[r2SCAN] Zr2Ta2Rh [I4/mmm, #139]: modulus of rigidity = 56.8 GPa, Young's modulus = 152 GPa, Poisson coefficient = 0.34, crystallographic density Dx = 11.5 g/cc, bulk modulus B = 162 GPa, AU = 0.01
[HSE06] Sr2InPbP [P21/m]: calculated Eg (direct) = 0.55 eV, bandgap calculated with spin–orbit coupling (SOC) = 0.00 eV